HSE06 predicts that LiPaCSe [R3̄m, rhombohedral] has a theoretical band gap of 1.06 eV.
r2SCAN gives Mg₃Ag₄Ga [Immm, orthorhombic] a plasma frequency of 7.22 eV, a rms Fermi velocity of 11.6 ×10⁵ m/s, a resistivity times mean free path of 11.4 ×10⁻¹⁶ Ω m², a lowest plasma frequency of 6.95 eV, a highest plasma frequency of 7.48 eV and a resistivity times mean free path along best axis of 10.6 ×10⁻¹⁶ Ω m².
r2SCAN predicts that Ni₁₄GaAl [P4/mmm, tetragonal] has a resistivity times mean free path along worst axis of 11.4 ×10⁻¹⁶ Ω m² and a spin polarisation of current of 54 %.
r2SCAN predicts that YAg₂Zn₂ [C2/m, monoclinic] has a field gradient Vzz (Y) of 4.46 ×10²¹ V/m², a field gradient's asymmetry (Y) of 0.14, a field gradient Vzz (Ag) of 4.69 ×10²¹ V/m², a field gradient's asymmetry (Ag) of 0.12, a field gradient Vzz (Zn) of -2.68 ×10²¹ V/m² and a field gradient's asymmetry (Zn) of 0.06.
r2SCAN predicts that Sc₂Ni₄AlSi₃ [P4̄m2, tetragonal] has a mean Bader charge (Sc) of 1.64 e, a mean Bader charge (Ni) of -1.18 e, a mean Bader charge (Al) of 1.87 e and a mean Bader charge (Si) of -0.14 e.
r2SCAN+U gives Na₃CoGa₃O₈ [R3̄m, rhombohedral] a magnetic moment of 0.07 μB/atom.
r2SCAN predicts that LiBaYS₃ [Cmcm, orthorhombic] has an energy above hull of 0.0 meV/atom, a cohesive energy of 5.02 eV/atom and a density of 3.84 g/cm³.
r2SCAN gives MgTeO4 [Pbcn] an electrons per atom (filled shells, Te 5s) of 0.7, a band centre from the valence band top (filled shells, Te 5s) of -9.59 eV, an electrons per atom (filled shells, Te 5p) of 1.3, a band centre from the valence band top (filled shells, Te 5p) of -5.42 eV, an electrons per atom (filled shells, O 2p) of 5.1 and a band centre from the valence band top (filled shells, O 2p) of -2.47 eV.
r2SCAN gives ThSc₂Pd [Cmcm, orthorhombic] a volume of 24.0 Å³/atom.
HSE06 gives BaCu2Al [P63/mmc] a density of states within about 0.2 eV of the Fermi level of 0.461 states/eV per atom.
HSE06+SOC gives hole carriers in Sc₂(SO₄)₃ [R3̄c, rhombohedral] a highest power factor over relaxation time (300 K) of 4.7 ×10¹⁰ W/(m K² s), a highest power factor over relaxation time (600 K) of 7.4 ×10¹⁰ W/(m K² s) and a highest power factor over relaxation time (900 K) of 8.7 ×10¹⁰ W/(m K² s).
LDA predicts that a (112̄0) slab of InGa₂B₂P₅ [R3m, rhombohedral] (7.3-Å-thick slab) (remark: doubtful: it includes the strain energy of another functional's geometry) has a surface energy of 0.64 J/m2.